Computed values

We ran r2SCAN on Nb6VW2 [C2/m, #12] and found that its elastic constant (C11) is 278 GPa, its elastic constant (C12) is 152 GPa, its elastic constant (C13) is 171 GPa, its elastic constant (C22) is 292 GPa, its elastic constant (C23) is 156 GPa and its elastic constant (C33) is 266 GPa.